Calculated properties

Calculations on monoclinic zinc tungstate (ZnWO$_{4}$) (space group P2/c) (gap: HSE06, wavelength: 589, thickness: 500) with r2SCAN with independent particles and HSE06's gap, at 589 nm yield a refractive index at 589 nm, if that lies below the direct gap of 2.27 and a birefringence at 589 nm, if that lies below the direct gap of 0.152.